DFT results

sodium telluride (Na$_{2}$Te) (space group Fm$\bar{3}$m, No. 225); DFT-LDA; unit-cell parameter a: 7.112 Å; vs experimental value: a = 7.314 Å (antifluorite)
strontium lithium nitridoaluminate (LiSrAl$_{3}$N$_{4}$) (space group P$\bar{1}$, No. 2); DFT (PBEsol); unit-cell parameter a: 5.829 Å; lattice parameter b: 7.462 Å; lattice parameter c: 9.909 Å; unit cell angle ∠(b, c): 83.56 °; angle between the a and c axes: 76.81 °; γ: 79.56 °
silicon carbide (SiC) (space group Imm2, No. 44), at p = 10 GPa; r2SCAN meta-GGA; unit-cell parameter a: 3.045 Å; lattice parameter b: 9.260 Å; lattice parameter c: 4.432 Å; density ρ: 3.197 g/cm³; mean nearest-neighbour distance: 1.741 Å; shortest center-to-vertex distance in the C coordination polyhedron: 1.596 Å; vs experimental value: SiC (phase not stated) at ambient pressure: density 3180 kg/m³
Al$_{2}$In$_{3}$P$_{3}$As$_{2}$ (space group R3m, No. 160); HSE06 hybrid DFT; unit-cell parameter a: 4.106 Å; lattice parameter c: 50.41 Å; density ρ: 4.339 g/cm³; mean nearest-neighbour distance: 2.483 Å; shortest center-to-vertex distance in the As coordination polyhedron: 2.462 Å; longest As bond length in the first coordination shell: 2.625 Å
Ca2Cu3Ge (space group P63/mmc), Si substituting for Ge, 1 in 6; r2SCAN meta-GGA; unit-cell parameter a: 5.333 Å; lattice parameter c: 8.439 Å; average distance from the dopant site to its 6 nearest neighbors: 2.561 Å; relative change in volume per atom: -0.388 %
PtMnBaO$_{6}$ (space group P312, No. 149); r2SCAN meta-GGA; unit-cell parameter a: 5.120 Å; lattice parameter c: 5.711 Å; density ρ: 6.191 g/cm³; mean nearest-neighbour distance: 1.970 Å; minimum atomic pair distance r$_{min}$: 1.873 Å
1T-titanium ditelluride; r2SCAN+D3(BJ); unit-cell parameter a: 3.782 Å; lattice parameter c: 6.537 Å; density ρ: 6.215 g/cm³; mean nearest-neighbour distance: 2.760 Å; avg. distance from Te to its 3 NNs: 2.760 Å; vs experimental value: a = 3.757 Å (CdI2 type), density 6.24 g/cm³
Al$_{4}$Se$_{4}$TeS (space group Pmm2, No. 25), +1.5% (100) biaxial strain; r2SCAN meta-GGA; unit-cell parameter a: 7.102 Å; lattice parameter b: 7.246 Å; lattice parameter c: 11.18 Å; density ρ: 3.369 g/cm³; mean nearest-neighbour distance: 2.377 Å; shortest center-to-vertex distance in the Al coordination polyhedron: 2.219 Å